compound & symmetry & theory & result \\
\hline
ZrMgBi₂O₆ & R3, rhombohedral & r²SCAN & unit cell volume (hexagonal axes) 410.7 Å³; number of formula units Z 3 \\
MgSr₂B₂Se₆ & C2/m, monoclinic & PBEsol & unit cell volume 523.3 Å³; number of atoms in the cell 22 \\
SbAsS3 & Pna21 & r2SCAN+D4 & unit cell volume (Z = 4) 532.8 Å³ \\
SnTi₂Ba₃O₉ & Cmmm, orthorhombic & r²SCAN & unit cell volume 397.0 Å³; number of atoms in the cell 30 \\
AlMo₇ & Fm-3m, cubic & EAM (force field) & unit cell volume (Z = 4) 556.8 Å³; volume per atom 17.40 Å³ \\
alpha-strontium monouranate & - & MACE-MPA-0 (machine-learned potential) & unit cell volume (hexagonal axes) 254.5 Å³; number of formula units Z 3 \\
SnCrKS₄ & P2/m, monoclinic & r²SCAN & unit cell volume 174.1 Å³; number of atoms in the cell 7; volume per atom 24.87 Å³ \\
NbZrN & P4/nmm, tetragonal & r²SCAN & unit cell volume (Z = 2) 86.75 Å³; volume per atom 14.46 Å³ \\
Ni17CuSn4Se4 & P4mm & r²SCAN & unit cell volume (26 atoms) 353.6 Å³ \\
Ti₂NbHf₂C₅ & Imm2, orthorhombic & PBE & unit cell volume (Z = 2) 227.2 Å³; volume per atom 11.36 Å³ \\
Au2C3I & R-3m & SevenNet-l3i5 (machine-learned potential) & unit cell volume (hexagonal axes) 559.1 Å³; number of atoms in the cell 36; volume per atom 15.53 Å³ \\
ordered Hf₀.₂₅Zr₀.₂₅Ti₀.₅GeSi & C222, orthorhombic & PET-OMAD-S (machine-learned potential) & unit cell volume 378.3 Å³; number of atoms in the cell 24 \\
CaCd2In & Fm-3m & PBEsol & unit cell volume 373.2 Å³; number of formula units Z 4; volume per atom 23.32 Å³ \\
ordered Zr₀.₅Ti₀.₅O₂ & P2/c, monoclinic & PBE+U & unit cell volume (12 atoms) 159.8 Å³ \\
PbSc2SnO6 & R3 & MACE-MPA-0+D3(BJ) (machine-learned potential) & unit cell volume (hexagonal axes) 396.3 Å³; number of atoms in the cell 30; volume per atom 13.21 Å³ \\
aluminium(II) oxide & I4/mmm, tetragonal & MACE-MPA-0+D3(BJ) (machine-learned potential) & unit cell volume 98.76 Å³; number of formula units Z 4 \\
Al₄NiSc₂Ge₂ & I4/mmm, tetragonal & PET-OMat-S (machine-learned potential) & unit cell volume (18 atoms) 309.5 Å³ \\
TaSiC₂ & Pm, monoclinic & CHGNet 0.3.0 (machine-learned potential) & unit cell volume 243.5 Å³; number of atoms in the cell 20 \\
elemental barium & Im-3m, cubic & PET-OMat-S (machine-learned potential) & unit cell volume (2 atoms) 127.8 Å³; volume per atom 63.89 Å³ \\
CdTe2 & Pa-3 & PBEsol & unit cell volume (Z = 4) 361.1 Å³; volume per atom 30.09 Å³ \\
TcCd₇Ag₁₆Si₈O₃₂ & P1, triclinic & HSEsol & unit cell volume 839.7 Å³; number of formula units Z 1; volume per atom 13.12 Å³ \\
TaGaC₂ & R3m, rhombohedral & r2SCAN+rVV10 & unit cell volume (hexagonal axes, Z = 3) 160.9 Å³ \\
AlInO₃ & R3m, rhombohedral & MACE-MPA-0 (machine-learned potential) & unit cell volume (hexagonal axes) 168.4 Å³; number of formula units Z 3 \\
Si2OBr6 & Pa-3 & HSE06 & unit cell volume 1764 Å³; number of formula units Z 4; volume per atom 48.99 Å³ \\
CdScCsF₆ & P312, trigonal & r2SCAN+SOC & unit cell volume 183.9 Å³; number of atoms in the cell 9 \\
AgCo₇ & Fm-3m, cubic & BEEF-vdW & unit cell volume 382.4 Å³; number of atoms in the cell 32 \\
CsYTe2 & R3m & PET-OMat-S (machine-learned potential) & unit cell volume (hexagonal axes) 482.6 Å³; number of atoms in the cell 12 \\
Au₃KS₂ & P-3m1, trigonal & r2SCAN+rVV10 & unit cell volume (6 atoms) 152.6 Å³ \\
Rb2KPdCl2F4 & I4/m & HSE06 & unit cell volume (Z = 2) 459.1 Å³; volume per atom 22.95 Å³ \\
platinum(IV) selenide & Pa-3, cubic & rev-vdW-DF2 & unit cell volume 239.0 Å³; number of formula units Z 4 \\
Ga₃Fe₆Co₃O₁₆ & R3m, rhombohedral & r2SCAN+U & unit cell volume (hexagonal axes, Z = 3) 894.6 Å³ \\
InScO₃ & Pna2₁, orthorhombic & PBEsol & unit cell volume (Z = 4) 234.7 Å³ \\